Q: What does hybrid DFT (HSE06) give for half-Heusler HfIrAs?
A: The conventional cell volume is 224.8 Å³ and the number of atoms in the cell is 12.

Q: What does DFT (r2SCAN) give for CoIr3 [C2/m, monoclinic]?
A: The conventional cell volume (8 atoms) is 108.2 Å³ and the volume per atom is 13.52 Å³.

Q: What does DFT (r2SCAN) give for Li3BP2O8 [C2/c, monoclinic]?
A: The conventional cell volume (Z = 8) is 1142 Å³.

Task: estimate the PBEsol+D3(BJ) result for orthorhombic elemental iodine [Cmce, orthorhombic].
Answer: conventional cell volume (8 atoms) 285.3 Å³

Q: What does DFT-LDA give for ZrCl3 (zirconium(III) chloride) [P63/mcm, hexagonal]?
A: The conventional cell volume is 196.1 Å³ and the number of formula units Z is 2.

Q: What does DFT (r2SCAN) give for Mg5Se4Te [R3m, rhombohedral]?
A: The conventional cell volume (hexagonal axes, 30 atoms) is 830.6 Å³.

Task: estimate the hybrid DFT (HSE06) result for Li2ClBr [R-3m, rhombohedral].
Answer: conventional cell volume (hexagonal axes) 223.2 Å³ and number of formula units Z 3

Q: What does hybrid DFT (HSE06) give for Ni3Fe [I4/mmm, tetragonal] (remark: doubtful)?
A: The conventional cell volume (8 atoms) is 89.94 Å³.

Q: What does DFT (r2SCAN) give for CaYSi4 [I-4m2, tetragonal]?
A: The conventional cell volume is 239.9 Å³ and the number of atoms in the cell is 12.

Task: estimate the DFT (r2SCAN) result for Bi12PoO20 [I23, cubic].
Answer: conventional cell volume (Z = 2) 1101 Å³

Task: estimate the HSE06+D3 result for ZnAlSbBr2 [C2221, orthorhombic].
Answer: conventional cell volume 575.6 Å³ and number of atoms in the cell 20

Task: estimate the DFT-LDA result for NiAs-type magnesium selenide.
Answer: conventional cell volume 78.87 Å³, number of atoms in the cell 4 and volume per atom 19.72 Å³

Task: estimate the MACE-MPA-0 (machine-learned potential) result for RuCd2 [P4/mmm].
Answer: conventional cell volume (3 atoms) 66.86 Å³

Task: estimate the r2SCAN+SOC result for ScTi4Cu [P4/mmm, tetragonal].
Answer: conventional cell volume (Z = 1) 104.8 Å³

Task: estimate the PBE+U result for SnFe2F6 [P42/mnm, tetragonal].
Answer: conventional cell volume (Z = 2) 267.1 Å³

Q: What does DFT (r2SCAN) give for MoFe3Au3ZnSn [P4/nmm, tetragonal]?
A: The conventional cell volume (18 atoms) is 288.0 Å³.

Q: What does SevenNet-l3i5 (machine-learned potential) give for Ba2SrRuO6 [I4/m, tetragonal] (remark: not the ground state)?
A: The conventional cell volume is 321.6 Å³, the number of formula units Z is 2 and the volume per atom is 16.08 Å³.

Q: What does r2SCAN+rVV10 give for Hf2Ti2NiPd [Pmn21, orthorhombic]?
A: The conventional cell volume (Z = 2) is 206.8 Å³.

Q: What does DFT (r2SCAN) give for Mn6Co5In [Cmmm]?
A: The conventional cell volume (Z = 2) is 309.8 Å³.

Task: estimate the DFT (r2SCAN) result for La3Ag2NiGa2Sn [Amm2, orthorhombic].
Answer: conventional cell volume (Z = 2) 417.8 Å³ and volume per atom 23.21 Å³

Task: estimate the PET-OMat-S (machine-learned potential) result for Ba2F2ClI [P4mm, tetragonal].
Answer: conventional cell volume 171.8 Å³ and number of atoms in the cell 6

Q: What does hybrid DFT (HSE06) give for AgAlGeS4 [I-4, tetragonal]?
A: The conventional cell volume is 322.2 Å³ and the number of atoms in the cell is 14.

Task: estimate the r2SCAN+U+rVV10 result for CaMn(HAsO4)2·2H2O [P-1, triclinic].
Answer: conventional cell volume (Z = 2) 429.6 Å³

Q: What does DFT (r2SCAN) give for InZr2S3 [P-6m2, hexagonal]?
A: The conventional cell volume is 124.3 Å³, the number of atoms in the cell is 6 and the volume per atom is 20.71 Å³.

Task: estimate the DFT (r2SCAN) result for YCd2PO6 [R-3].
Answer: conventional cell volume (hexagonal axes) 336.1 Å³, number of formula units Z 3 and volume per atom 11.20 Å³

Task: estimate the HSEsol result for Cs2KMoBr4F2 [I4/mmm, tetragonal].
Answer: conventional cell volume 607.7 Å³ and number of atoms in the cell 20

Q: What does DFT (r2SCAN) give for RhPt6Sn [P4/mmm, tetragonal]?
A: The conventional cell volume (Z = 1) is 125.4 Å³.

Task: estimate the r2SCAN+U result for rhombohedral lithium iron(III) phosphate.
Answer: conventional cell volume (hexagonal axes) 1355 Å³ and number of atoms in the cell 120

Q: What does hybrid DFT (HSE06) give for GeSiO4 [I-4, tetragonal]?
A: The conventional cell volume is 188.4 Å³, the number of atoms in the cell is 12 and the volume per atom is 15.70 Å³.

Task: estimate the DFT (r2SCAN) result for Pd2Pt4Cu3 [P3m1, trigonal].
Answer: conventional cell volume 128.6 Å³ and number of atoms in the cell 9

Task: estimate the MACE-MPA-0 (machine-learned potential) result for MoNi3Ge2Si2 [Pm, monoclinic].
Answer: conventional cell volume (8 atoms) 109.2 Å³

Task: estimate the rev-vdW-DF2 result for TaHfS2Se2 [P-6m2].
Answer: conventional cell volume (Z = 1) 131.5 Å³